{"formula": "Zn2SnGeN4", "sg": "Pmn21", "xc": "r²SCAN", "shear modulus G [GPa]": 84.6, "Young modulus [GPa]": 217, "negative ratio of transverse to axial strain": 0.29, "volumetric mass density [g/cm³]": 6.36, "modulus of hydrostatic compression [GPa]": 169, "A^U": 0.19}
{"formula": "Cs2SnGe3O9", "sg": "P63/m", "xc": "r²SCAN", "ratio of bulk to shear moduli (K/G)": 1.80, "longitudinal sound velocity [km/s]": 5.00, "v_t [km/s]": 2.82, "average sound speed v_avg [km/s]": 3.14, "Debye temp. [K]": 369, "minimum lattice contribution to the thermal conductivity [W/m·K]": 0.92}
{"formula": "BaGeO2", "sg": "Pnma", "xc": "r2SCAN+rVV10", "volume [A^3/atom]": 19.4}
{"formula": "defect chalcopyrite zinc thiogallate", "sg": "I-4", "case": "Zn antisite on the Ga site (Zn(Ga)), 2b lattice site, (x, y, z) = (0, 0, 0.5), growth limit where this defect forms most easily", "xc": "r2SCAN with HSE06 band edges", "remark": "further charges may be stable", "ΔE_f(q = +1) with the Fermi energy at the VBM [eV]": 1.41, "ΔE_f(q = 0) with the Fermi energy at the VBM [eV]": 1.30, "ΔE_f(q = -1) with the Fermi energy at the VBM [eV]": 2.04}
{"formula": "chalcopyrite copper aluminum disulfide", "sg": "I-42d", "case": "Ge dopant on a Cu site (Ge(Cu)), 1 in every 10 substituted", "xc": "GGA-PBEsol", "remark": "doubtful: the moment doesn't fit the electron count, so bands are partly filled on this k-mesh", "calculated largest E_g near the Fermi energy [eV]": 1.319, "calculated energy gap between occupied and unoccupied states [eV]": 0.000, "experiment": "undoped CuAlS2 (chalcopyrite, I-42d): band gap 3.5 eV (direct)"}
{"formula": "Rh4GeSb3", "sg": "Pm", "xc": "r²SCAN", "absorptive part ε_2 of the interband dielectric function averaged from 800 to 2500 nm": 17}
{"formula": "SrGa2O4", "sg": "P21/c", "case": "(010) surface, ending in O over 2 O", "xc": "r²SCAN", "vertical relaxation of surface oxygen (negative towards the centre of the slab) [Å]": -0.06}
{"formula": "(O2)SnF5", "sg": "C2", "xc": "r2SCAN+rVV10", "mean vibrational wavenumber of the Sn sublattice [cm-1]": 206, "mean vibrational wavenumber of the O sublattice [cm-1]": 447, "mean vibrational wavenumber of the F sublattice [cm-1]": 283}